| Formula | Space group | Theory | Result |
|---|---|---|---|
| AlBCoCrSe6 | P-1, No. 2 | r²SCAN+rVV10 | volume of the unit cell (20 atoms) 397.6 Å³ |
| GaInNa2Te4 | I-4, No. 82 | PBEsol | volume of the unit cell 564.7 Å³; number of atoms in the cell 16 |
| NbRb3Te4 | I-42m, No. 121 | MACE-MPA-0+D3(BJ) (machine-learned potential) | volume of the unit cell 841.2 Å³; number of formula units Z 2 |
| BiH4P3Ra4 | R3m, No. 160 | rMS-RPBEl | volume of the unit cell (hexagonal axes) 1071 Å³; number of formula units Z 3; volume per atom 29.75 Å³ |